Computed values

DFT (PBEsol) gives Ti2ZrSiGe5 (space group C2) a volume of the conventional unit cell (18 atoms) of 287.9 Å³. BEEF-vdW gives Ag2 Pd1 Y3 (space group No. 123) a volume of the conventional unit cell (Z = 1) of 142.1 Å³ and a volume per atom of 23.68 Å³. DFT (r2SCAN) gives In2O2Te (space group I4/mmm) a unit cell volume (10 atoms) of 177.5 Å³ and a volume per atom of 17.75 Å³. rVV10 gives Pt1 S3 Se5 Ti3 (space group No. 156) a unit cell volume (Z = 1) of 258.3 Å³. rev-vdW-DF2 gives Al1 Au1 O2 (space group No. 122) a volume of the conventional unit cell of 208.2 Å³ and a number of atoms in the cell of 16. r²SCAN+U+rVV10 predicts that Ti2O3 (space group C2/c) has a unit cell volume of 212.4 Å³, a number of formula units Z of 4 and a volume per atom of 10.62 Å³. DFT (PBEsol) predicts that Mg5 S1 Se2 Te2 (space group No. 8) has a volume of the unit cell of 559.3 Å³ and a number of formula units Z of 2. DFT (r2SCAN) gives palladium(IV) oxide (space group No. 164) a unit cell volume (Z = 1) of 35.40 Å³.